Computed values

With DFT (LDA), we obtain for In4AsP3 (space group P-43m) a unit cell volume of 202.1 Å³ and a number of formula units Z of 1. With r²SCAN+rVV10, we obtain for YTaGe (space group P4/nmm, #129) a unit cell volume of 125.3 Å³, a number of atoms in the cell of 6 and a volume per atom of 20.89 Å³. With PET-OMAD-S (machine-learned potential), we obtain for Au2SiPSb (space group Amm2, #38) a unit cell volume of 422.8 Å³ and a number of atoms in the cell of 20. With DFT (PBE), we obtain for NiAs-type ZrTe (space group P63/mmc, #194) a unit cell volume of 95.72 Å³ and a number of formula units Z of 2.